compound  symmetry  functional  remark  heat capacity at constant volume (50 K) [J/(mol K)]  heat capacity at constant volume (100 K) [J/(mol K)]  heat capacity at constant volume (200 K) [J/(mol K)]  heat capacity at constant volume (298 K) [J/(mol K)]  heat capacity at constant volume (600 K) [J/(mol K)]  heat capacity at constant volume (1000 K) [J/(mol K)]  measured
SrP3  C2/m  r²SCAN  -  22.4  48.8  77.2  88.0  96.4  98.4  -
Mg14CoVO16  P4/mmm  r2SCAN+U  -  19  141  438  595  739  774  -
farringtonite magnesium phosphate (Mg3(PO4)2)  -  r²SCAN  -  20  72  156  208  280  306  heat capacity 213.47 J/(mol K) (298 K)
NaNbS6  Cc  r²SCAN  -  43.2  98.4  155.2  176.0  192.8  196.8  -
CdSnSbP  I212121  r2SCAN+rVV10  -  39.2  66.8  88.0  94.0  98.4  99.2  -
Na3FeO3  P21/c  r2SCAN+U  -  22.4  70.0  123.2  145.6  165.9  171.5  -
V3As2O9  P4bm  r2SCAN+U+rVV10  -  36  101  197  253  316  336  -
LaBiO3  R-3  r²SCAN  -  30.0  60.5  94.5  108.0  120.0  123.0  -
C6H10CdCl4N2  P21/c  r2SCAN+rVV10  -  76  140  212  258  370  453  -
potassium pentavanadate (K3V5O14)  P31m  r²SCAN  -  106  209  339  411  499  528  -
Hf8C5N3  R-3m  r²SCAN  -  58  142  245  306  370  389  -
Ca3MgSe4  P4/mmm  r2SCAN+rVV10  -  63.2  134.4  178.4  189.6  196.8  198.4  -
Sr2GeO4  Fddd  r²SCAN  -  29.4  70.7  116.9  139.3  163.1  170.1  -
Cu3B7O13Br  F-43c  r²SCAN  -  43  108  230  326  487  552  -
CaAgAs  Pnma  r²SCAN  -  29.4  54.9  68.7  72.0  74.1  74.7  -
Rb2Cu2TiS4  P42/mcm  r²SCAN  -  75.6  137.7  189.0  206.1  219.6  222.3  -
NaAgF4  I4/mcm  r²SCAN  -  30.6  71.4  111.6  128.4  143.4  147.0  -
CrTeSe4  P2/m  r2SCAN+rVV10  -  49.8  102.6  134.4  142.8  147.6  148.8  -
GdNiSb  F-43m  r²SCAN  -  26.7  55.2  69.0  72.3  74.1  74.7  -
double perovskite NaLa2RuO6  -  r²SCAN  -  37  91  166  202  235  244  -
Ba2CoInO5  P21  r2SCAN+U  -  45.9  99.9  163.8  190.8  215.1  220.5  -
CaRh2O4  Fd-3m  r²SCAN  -  14.7  44.8  99.4  130.9  161.7  169.4  -
cadmium pyrotantalate (Cd2Ta2O7)  Fd-3m  r²SCAN  -  57  113  184  219  256  267  -
PrMn2Si2  I4/mmm  r²SCAN  -  25.5  66.0  102.0  113.5  121.5  123.5  -
La2Pd2AsPO2  P4mm  r²SCAN  -  58.4  114.4  164.8  181.6  194.4  197.6  -
ZnMnO3  R-3  r2SCAN+U  -  10.0  31.5  69.5  92.0  114.5  121.0  -
Cu2ZnSiSe2S2  C2  r²SCAN  -  55.2  111.2  162.4  180.0  194.4  197.6  -
FePS  P21/c  r²SCAN  -  2.4  17.4  46.8  59.7  70.5  73.2  -
HgGa2Se2  R-3m  r2SCAN+rVV10  At 298 K the displacement of Hg is too large for harmonic theory to hold  56.5  88.5  112.0  118.5  123.0  124.0  -
MgZnNiTi3O9  P3  r2SCAN+U  -  22  92  213  279  345  363  -
RbK2Zn2F7  I4/mmm  r²SCAN  -  68  164  246  272  292  296  -
Ca2CuO2Br2  I4/mmm  r2SCAN+rVV10  -  42.7  93.8  138.6  154.7  168.7  172.2  -